With r2SCAN+rVV10, we obtain for HfS2SeSn (space group Pnma, no. 62) (remark: the crystal is unstable) a reaction energy for loss of solid sulfur of 1.25 eV per S atom.